Simulation summary

1. YLi3As2 (space group P-3m1): PBEsol cell volume 101.8 Å³, number of formula units Z 1
2. NiSi (space group Pmmn): r²SCAN cell volume (4 atoms) 45.26 Å³
3. PtSn2HfS8 (space group P2/m): rev-vdW-DF2 unit cell volume 265.3 Å³, number of formula units Z 1
4. Cu5AuSn2 (space group Amm2): PBEsol unit cell volume 236.1 Å³, number of formula units Z 2
5. MgNi4S5 (space group Amm2): r2SCAN+rVV10 conventional cell volume (80 atoms) 1206 Å³
6. Li5Fe4SiO4(PO4)3 (space group P1): r2SCAN+U unit cell volume 336.7 Å³, number of atoms in the cell 29
7. SnPd2Te (space group P-6m2): r2SCAN+rVV10 unit cell volume 82.48 Å³, number of atoms in the cell 4
8. ordered Cd0.25Hg0.25Zn0.5Te (space group P3m1): PET-OMat-S (machine-learned potential) unit cell volume 264.3 Å³, number of atoms in the cell 8